crystal, symmetry, case, theory, assured hole complexity factor calculated with the HSE06 hybrid functional, smallest HSE06 direct gap between the top two valence bands near the band edge [eV]
lithium zinc antimonide, "F-43m, cubic", carriers: holes, "a calculation of masses (PBEsol's bands fitted to HSE06's, with spin-orbit coupling)", 2, 0.00